Simulation summary

Formula & Case & Method & Remark & Result \\
\hline
a-Nb0.8Ta0.2O2.5 in contact with 4H-SiC & - & r2SCAN with hybrid band edges & a learned potential made the glass; this method failed a lab check: barrier for electrons & electron barrier -0.155 eV \\
P63/mmc Zr(10-10) on Fm-3m SrO(100) & - & r2SCAN+rVV10 with HSE06 band edges & this method failed a lab check: a barrier's change between two metals on one substrate & electron barrier 0.504 eV; hole barrier 4.27 eV \\
Ta2Si on Si(001), with segregated Se & - & r2SCAN with HSE06 band edges & this method failed its lab check & electron barrier 0.21 eV; hole barrier 0.91 eV \\
CuGaTe2(103) [I-42d] covered by TaN(10-10) [P-62m] & - & r2SCAN+rVV10 with HSE06 band edges & this method failed a lab check: a barrier's change between two metals on one substrate & electron barrier 0.60 eV; hole barrier 0.60 eV \\
MnSi/Si(001) interface, with Sc segregation & - & r2SCAN with HSE06 band edges & this method failed its lab check & electron barrier 0.39 eV; hole barrier 0.73 eV \\
ZrSe3(001) [P21/m] covered by Ti2AlN(10-10) [P63/mmc] & - & r2SCAN+rVV10 with HSE06 band edges & this method failed a lab check: a barrier's change between two metals on one substrate & electron barrier 0.14 eV; hole barrier 0.81 eV \\
substitutional Pd on the Ni site at the NiSi(001)/Si(001) interface & incorporated dose: 1.12x10^14 at/cm2 & hybrid DFT (HSE06) & an idealized interface; the same calculation in r2SCAN failed its lab check & electron barrier 0.88 eV; hole barrier 0.27 eV \\
I41/amd Mo2N(100) on Pnma GeSe(100) & - & r2SCAN+rVV10 with HSE06 band edges & this method failed a lab check: a barrier's change between two metals on one substrate & electron barrier 0.408 eV; hole barrier 0.924 eV \\
BP(110) [F-43m] covered by TaAs(001) [I41md] & - & r2SCAN+rVV10 with HSE06 band edges & this method failed a lab check: a barrier's change between two metals on one substrate & electron barrier 1.21 eV; hole barrier 0.736 eV \\
Zr5Si3/GaP(001) interface & - & r2SCAN with HSE06 band edges & this method failed a lab check: a barrier's change between two contacts on one III–V crystal; this method failed a lab check: a barrier's change between two nitrides or other such compounds on Si or Ge & electron barrier 1.12 eV; hole barrier 1.12 eV \\
MgAl2O4(110) [Fd-3m] covered by Ag(110) [Fm-3m] & - & r2SCAN+rVV10 with HSE06 band edges & this method failed a lab check: a barrier's change between two metals on one substrate & electron barrier 3.14 eV; hole barrier 4.13 eV \\
ZrAs/ZnO(0001) interface & - & r2SCAN with HSE06 band edges & this method failed its lab check & electron barrier -0.24 eV; hole barrier 2.74 eV \\
Hf3Rh5 on β-Ga2O3(100) & - & r2SCAN with HSE06 band edges & this method failed its lab check & electron barrier 0.32 eV; hole barrier 3.86 eV \\
a-Nd0.5Zn0.5O0.91N0.23 in contact with 1L-WSe2 & - & r2SCAN with hybrid band edges & a learned potential made the glass; this method failed its lab check; 4f levels left out & electron barrier 1.519 eV; hole barrier -0.146 eV \\
Ca5P3O12F(0001) [P63/m] covered by MnPt(101) [P4/mmm] & - & r2SCAN+rVV10 with HSE06 band edges & this method failed a lab check: a barrier's change between two metals on one substrate & electron barrier 3.75 eV; hole barrier 3.79 eV \\
a-Sc0.9Ba0.1O1.45 in contact with GaN & - & r2SCAN with hybrid band edges & a learned potential made the glass; this method failed a lab check: barrier for electrons & electron barrier 1.789 eV \\
TaRh3/c-BN(001) interface & - & r2SCAN with HSE06 band edges & this method failed its lab check & electron barrier 3.25 eV; hole barrier 2.54 eV \\
Fm-3m Ag(110) on Ima2 Sr2In2O5(100), fit 2 & - & r2SCAN+rVV10 with HSE06 band edges & this method failed a lab check: a barrier's change between two metals on one substrate & electron barrier 0.905 eV; hole barrier 1.39 eV \\
Zn in place of Ga at the interface of ErAs(001) on GaAs(001), ending in As & 1.56×10¹⁴ per cm² & hybrid DFT (HSE06) & the Fermi level reaches a band edge; an idealized interface; the same calculation in r2SCAN failed its lab check on Si and Ge & electron barrier 1.34 eV; hole barrier 0.01 eV \\
CoSi2(110)/1L-WS2 contact & - & r2SCAN+rVV10 with HSE06 band edges & this method failed a lab check: a barrier's change between two contacts, against spectra & electron barrier 0.846 eV; hole barrier 1.22 eV \\
Im-3m V(110) on P42/nmc ZrO2(100), fit 2 & - & r2SCAN+rVV10 with HSE06 band edges & this method failed a lab check: a barrier's change between two metals on one substrate & electron barrier 0.893 eV; hole barrier 4.80 eV \\
MoS2(0001) [P63/mmc] covered by Ti5Se4(110) [I4/m] & - & r2SCAN+rVV10 with HSE06 band edges & this method failed a lab check: a barrier's change between two metals on one substrate & electron barrier 0.29 eV; hole barrier 1.16 eV \\
MgMoN2(10-14) [P63/mmc] covered by Al(111) [Fm-3m], fit 2 & - & r2SCAN+rVV10 with HSE06 band edges & this method failed a lab check: a barrier's change between two metals on one substrate & electron barrier 0.896 eV; hole barrier 0.383 eV \\
YCu2/O-terminated diamond(001) interface & - & r2SCAN with HSE06 band edges & this method failed its lab check & electron barrier 4.19 eV; hole barrier 1.11 eV \\